MACE-MPA-0 (machine-learned potential) run on CrTiSi2C4 in P3m1 finished: unit cell volume (8 atoms) = 89.20 Å³, volume per atom = 11.15 Å³
r2SCAN+rVV10 run on Be3TeSe2 in I-4m2 finished: volume of the unit cell (12 atoms) = 225.5 Å³, volume per atom = 18.79 Å³
r²SCAN run on RhTaO4 in I41md finished: unit-cell volume (Z = 4) = 270.4 Å³
PBE run on ScRu3C in Pm-3m finished: unit cell volume = 67.72 Å³, number of formula units Z = 1